Simulation summary

Compound  Space group  Theory  Result
cubic GaKRb<sub>2</sub>F<sub>6</sub>  -  r²SCAN  cell volume 679.2 Å³; number of formula units Z 4
Ni  Fm-3m, no. 225  rSCAN  conventional cell volume 42.05 Å³; number of atoms in the cell 4; volume per atom 10.51 Å³
InCu3  P-6m2  HSE  unit cell volume 60.50 Å³; number of atoms in the cell 4; volume per atom 15.13 Å³
BaPb4Te2S3  Imm2  HSE  unit cell volume (20 atoms) 621.4 Å³; volume per atom 31.07 Å³
W2N3Br3  Pm  r2SCAN+rVV10  cell volume V (Z = 1) 151.1 Å³; volume per atom 18.88 Å³
MnTi2O6  Pbcn  HSE  unit cell volume 350.3 Å³; number of atoms in the cell 36
V<sub>3</sub>Mg<sub>3</sub>SrTlO<sub>12</sub>  C2/c, no. 15  r²SCAN  cell volume V (Z = 4) 1018 Å³
Rb2NiP2  Cmcm  r2SCAN+rVV10  cell volume 523.8 Å³; number of formula units Z 4
Zn<sub>3</sub>MgSr<sub>4</sub>  Cmmm, no. 65  r²SCAN  unit cell volume 493.5 Å³; number of formula units Z 2
Al<sub>2</sub>In<sub>3</sub>Hf<sub>3</sub>  P-62m, no. 189  GGA-PBEsol  conventional cell volume 160.6 Å³; number of atoms in the cell 8
Au<sub>3</sub>Ni  I4/mmm, no. 139  OFR2  volume of the conventional unit cell 124.0 Å³; number of atoms in the cell 8
Sr2HfZrO6  P4/mcc  GGA-PBEsol  cell volume 272.0 Å³; number of atoms in the cell 20
InAg<sub>2</sub>Mg  Fm-3m, no. 225  GGA-PBE  volume of the unit cell (Z = 4) 310.2 Å³; volume per atom 19.39 Å³
hexagonal Sb2Te  P-3m1  r2SCAN+D4  unit cell volume (Z = 3) 288.3 Å³
Ni3Ag2Cu2  I4mm  r²SCAN  conventional cell volume (Z = 2) 178.2 Å³
SnZn<sub>3</sub>Ti<sub>2</sub>  I4/mmm, no. 139  r²SCAN  conventional cell volume 2324 Å³; number of formula units Z 24
SnSiGe<sub>5</sub>C  Pm, no. 6  PET-MAD-S 1.6 (machine-learned potential)  unit-cell volume (Z = 1) 165.2 Å³
SnAlCu<sub>3</sub>  P-6m2, no. 187  GGA-PBEsol  unit cell volume (Z = 1) 74.65 Å³; volume per atom 14.93 Å³
half-Heusler BiPdY  -  r2SCAN+rVV10  unit-cell volume (Z = 4) 295.4 Å³
Ba<sub>7</sub>Ca<sub>8</sub>CuO<sub>32</sub>  P1, no. 1  PBE0  conventional cell volume (48 atoms) 700.8 Å³
MoW<sub>2</sub>Nb<sub>3</sub>  P2/m, no. 10  GGA-PBEsol  cell volume V 98.52 Å³; number of atoms in the cell 6; volume per atom 16.42 Å³
Hf5Al4  P63/mcm  HSE  conventional cell volume 346.6 Å³; number of atoms in the cell 18; volume per atom 19.26 Å³
Ta7V6  R-3m  r²SCAN  volume of the unit cell (hexagonal axes, 39 atoms) 623.8 Å³
TaY<sub>3</sub>O<sub>7</sub>  P-1, no. 2  r²SCAN  unit-cell volume 291.9 Å³; number of formula units Z 2